First-principles data

Zn₂HgMgS₄ (Cm)
functional: OFR2
volume of the unit cell: 344.4 Å³
number of atoms in the cell: 16

VNpCa₂O₆ (P2₁/c)
functional: r²SCAN
volume of the unit cell: 252.2 Å³
number of atoms in the cell: 20

AgSbSBr₂ (Cmcm)
functional: optB86b-vdW
volume of the unit cell: 507.6 Å³
number of atoms in the cell: 20
volume per atom: 25.38 Å³

Li₂RbOCl (P4/mmm)
functional: LDA
volume of the unit cell (Z = 1): 91.80 Å³
volume per atom: 18.36 Å³

RhSr₃O₆ (R3̄c)
functional: r²SCAN
volume of the unit cell (hexagonal axes): 911.4 Å³
number of atoms in the cell: 60

ZnBaO (P3m1)
functional: r²SCAN
volume of the unit cell (Z = 4): 251.5 Å³

SnCdPb₄Te₆ (P3̄m1)
functional: PBE
volume of the unit cell: 405.6 Å³
number of formula units Z: 1

Y3ZrTiPt3 (P-31m)
functional: r²SCAN
volume of the unit cell: 344.2 Å³
number of formula units Z: 2
volume per atom: 21.51 Å³

Sc₃CuO₆ (R3)
functional: r²SCAN
volume of the unit cell (hexagonal axes): 334.2 Å³
number of formula units Z: 3
volume per atom: 11.14 Å³

SnNi₆Ca₂C (R3̄m)
functional: PBEsol
volume of the unit cell (hexagonal axes, Z = 3): 441.8 Å³

SnGa₄Sb₂Te (I4̄2m)
functional: r²SCAN
volume of the unit cell (16 atoms): 470.6 Å³

S (C2)
functional: r2SCAN+rVV10
volume of the unit cell (80 atoms): 2013 Å³

Tl₃Ca (Pm3̄m)
functional: r²SCAN
volume of the unit cell: 112.2 Å³
number of atoms in the cell: 4
volume per atom: 28.05 Å³

LaCd3N3 (P63/m)
functional: HSE06
volume of the unit cell: 257.5 Å³
number of atoms in the cell: 14

C₁₆H₁₄CuN₈ (P2₁/c)
functional: r2SCAN+rVV10
volume of the unit cell (78 atoms): 702.0 Å³

hcp Cd
functional: r2SCAN+D4
volume of the unit cell (2 atoms): 43.32 Å³

LaGa6Al (P4/mmm)
functional: PET-OMat-S (machine-learned potential)
volume of the unit cell: 164.5 Å³
number of formula units Z: 1

AgSc₄Mg (P4/mmm)
functional: PET-OMat-S (machine-learned potential)
volume of the unit cell (6 atoms): 138.4 Å³

RuCoIrTi (F4̄3m)
functional: PBEsol
volume of the unit cell: 217.8 Å³
number of formula units Z: 4

C₁₇H₂₁NO (P1̄)
functional: r2SCAN+rVV10
volume of the unit cell (Z = 2): 638.4 Å³
volume per atom: 7.980 Å³

Ga₄PtRu₂ (I4/mmm)
functional: r²SCAN
volume of the unit cell (14 atoms): 212.9 Å³

TiIn₄Se₂S₆ (R3m)
functional: r2SCAN+rVV10
volume of the unit cell (hexagonal axes, 39 atoms): 920.0 Å³
volume per atom: 23.59 Å³

AgY₃Mg₂ (P4/mmm)
functional: HSE06
volume of the unit cell (6 atoms): 159.0 Å³

Cd₅Sc₆Si (Cmmm)
functional: HISS
volume of the unit cell (24 atoms): 507.5 Å³

K₂TeSe (Pnma)
functional: HSE06+D3
volume of the unit cell: 508.0 Å³
number of formula units Z: 4

MoSnInCdO₆ (R3)
functional: r2SCAN+U
volume of the unit cell (hexagonal axes, Z = 3): 376.2 Å³
volume per atom: 12.54 Å³

RhPt₃Mo₄ (Cmm2)
functional: PET-OMat-S (machine-learned potential)
volume of the unit cell: 243.0 Å³
number of formula units Z: 2
volume per atom: 15.19 Å³

Cu₂AgNi (P2₁/m)
functional: MACE-MPA-0 (machine-learned potential)
volume of the unit cell: 107.0 Å³
number of formula units Z: 2

RuHfSc₄ (P4/mmm)
functional: PBEsol
volume of the unit cell (6 atoms): 126.1 Å³
volume per atom: 21.02 Å³

Gd5As2O10I (C2/m)
functional: r²SCAN
volume of the unit cell: 558.4 Å³
number of formula units Z: 2
volume per atom: 15.51 Å³

IrCa₂N₃ (I4mm)
functional: PBE
volume of the unit cell (12 atoms): 189.6 Å³

Pb2HfTiO6 (Imm2)
functional: LAK
volume of the unit cell: 272.1 Å³
number of formula units Z: 2
volume per atom: 13.61 Å³